First-principles data

[r2SCAN] CsRb2BiF6 (cesium rubidium bismuth fluoride) in R3, rhombohedral: total magnetic moment per formula unit = 0.00 μB
[r2SCAN] lithium calcium silicate in I-42m, tetragonal: total spin moment = 0.00 μB per formula unit
[PBEsol] CdNi2O4 (cadmium nickel oxide) in Fd-3m, cubic (remark: another spin order may be lower): total magnetic moment per formula unit = 1.99 μB
[PBEsol] Fe-Ni compound Fe4Ni in I4/m, tetragonal: magnetic moment = 10.77 μB per formula unit
[AM05] Cs2RuF6 (cesium ruthenium fluoride) in Fm-3m, cubic (remark: another spin order may be lower): magnetic moment = 2.00 μB/formula unit
[r2SCAN0] spinel cadmium aluminate in Fd-3m, cubic: total spin moment per formula unit = 0.00 μB
[r2SCAN] Na3RhPu3S8 in R-3m: magnetic moment per formula unit = 14.00 μB
[PBE+U] PtFeBO4 in Pnma: total magnetic moment = 0.00 μB/formula unit
[r2SCAN+U] Fe5O7F3 in Pmn21: net moment = 0.00 μB/formula unit
[PBEsol] CaMgTi4O8 (calcium magnesium titanium oxide) in Amm2, orthorhombic: magnetic moment per formula unit = 0.00 μB
[r2SCANh] Sr7Mg16HgP16 in Cm: magnetic moment = 0.00 μB per formula unit
[HISS] uranium nitride chloride in P4/nmm, tetragonal (remark: other calculations of this phase find no net moment): total spin moment = 2.00 μB/formula unit